First-principles data

Sr3YRhO6 [R-3c] by r2SCAN => mean linear thermal expansion (1000 K) 12.8 ppm/K
A15 Mo3Si by r2SCAN => mean linear thermal expansion (100 K) 2.8 ppm/K, mean linear thermal expansion (200 K) 5.0 ppm/K, mean linear thermal expansion (300 K) 5.8 ppm/K, mean linear thermal expansion (400 K) 6.1 ppm/K, mean linear thermal expansion (500 K) 6.2 ppm/K, mean linear thermal expansion (700 K) 6.4 ppm/K; vs observed: linear thermal expansion coefficient = 7.11 10⁻⁶/K (cubic)
orthorhombic FeB4 by r2SCAN => mean linear thermal expansion (1000 K) 9.6 ppm/K
rock salt ScS by r2SCAN => mean linear thermal expansion (100 K) 7.1 ppm/K, mean linear thermal expansion (200 K) 11.6 ppm/K, mean linear thermal expansion (300 K) 13.1 ppm/K, mean linear thermal expansion (400 K) 13.7 ppm/K, mean linear thermal expansion (500 K) 14.1 ppm/K, mean linear thermal expansion (700 K) 14.4 ppm/K